{"formula": "magnesium cobalt oxide (Mg3CoO4)", "sg": "Cmmm, No. 65", "xc": "r²SCAN+U", "calculated hydrostatic deformation potential of the lowest direct gap (dE/d ln V) [eV]": 1.18, "logarithmic derivative of the magnetic moment with respect to volume": 0.00, "bulk modulus (K) [GPa]": 173}
{"formula": "ordered W0.75Mo0.25Te2", "sg": "P-6m2, No. 187", "xc": "r²SCAN+rVV10", "calculated hydrostatic deformation potential of the lowest direct gap (dE/d ln V) [eV]": -0.88, "bulk modulus (K) [GPa]": 33.9}
{"formula": "O4 P1 Sn1", "sg": "P21/c, No. 14", "xc": "r2SCAN", "calculated hydrostatic deformation potential of the lowest direct gap (dE/d ln V) [eV]": -1.47, "bulk modulus (K) [GPa]": 46.0}